DFT results

According to GGA-PBEsol, tetragonal ZrFeZn5 intermetallic (space group P4/mmm) has a unit cell volume (7 atoms) of 109.4 Å³.

According to r²SCAN+U, tetragonal rubidium manganese fluoride Rb4MnF6 (space group I4/mmm) has a unit cell volume of 434.5 Å³ and a number of atoms in the cell of 22.

According to DFT-LDA, tetragonal TiCrCN (space group P4/mmm) (remark: not the ground state) has a unit cell volume (Z = 1) of 35.22 Å³ and a volume per atom of 8.806 Å³.

According to r²SCAN+rVV10, orthorhombic Ac2S3 (actinium(III) sulfide) (space group Pnma) has a unit cell volume (20 atoms) of 551.2 Å³.

According to optB86b-vdW, triclinic palladium platinum iodide PdPtI4 (space group P-1) has a unit cell volume of 391.7 Å³, a number of atoms in the cell of 12 and a volume per atom of 32.64 Å³.

At the GGA-PBEsol level, orthorhombic HfRhPb intermetallic (space group Pnma) shows a unit cell volume of 236.1 Å³, a number of formula units Z of 4 and a volume per atom of 19.68 Å³.

At the GGA-PBE level, rhombohedral HgPSe2 (space group R-3m) shows a unit cell volume (hexagonal axes) of 268.2 Å³, a number of atoms in the cell of 12 and a volume per atom of 22.35 Å³.

According to r²SCAN+rVV10, monoclinic RhLa4Se2S (space group P2/m) has a unit cell volume of 218.5 Å³, a number of atoms in the cell of 8 and a volume per atom of 27.31 Å³.